First-principles data

Formula  Space group  Method  Remark  Result
c-Zr3N4  I-43d  r2SCAN  -  volume of the conventional unit cell 311.1 Å³; number of formula units Z 4
monoclinic HfNbV$_2$S$_8$  P2/m, no. 10  LDA  -  unit cell volume (12 atoms) 209.2 Å³
ZrPtSe4  P-3m1  GFN1-xTB (tight binding)  doubtful: it relaxed to a cell whose proportions differ from the given one's by over 8%  unit cell volume 126.6 Å³; number of atoms in the cell 6; volume per atom 21.10 Å³
tetragonal GaAlTeO$_6$  P4$_2$nm, no. 102  r2SCAN  -  unit cell volume (18 atoms) 179.8 Å³
tetragonal Mg$_8$AuBe$_7$Si$_{16}$P$_{32}$  I$\bar{4}$, no. 82  r2SCAN  -  volume of the conventional unit cell (Z = 2) 2426 Å³
PtNb2S4Se2  C2/m  r2SCAN+D3(BJ)  -  unit cell volume 362.3 Å³; number of atoms in the cell 18; volume per atom 20.13 Å³
FrCdICl2  P4/mmm  HSE06  -  unit cell volume 172.3 Å³; number of formula units Z 1
tetragonal La$_2$NiO$_2$  I4/mmm, no. 139  PBEsol  doubtful: the cell's symmetry or starting geometry may have kept it from a lower structure  unit cell volume 165.0 Å³; number of atoms in the cell 10